r²SCAN predicts that PrPdSn (P-62m) has a nearest neighbours (Pd–Sn) of 2.82 Å and a nearest neighbours (Pr–Pd) of 3.11 Å.
r²SCAN gives ScMn2Pt3 (C2/m) a nearest neighbours (Mn–Pt) of 2.67 Å and a nearest neighbours (Sc–Pt) of 2.73 Å.